DFT results

- trigonal Ta₂HfC₃ (P-3m1, No. 164): DFT (r2SCAN) cell volume (Z = 1) 69.15 Å³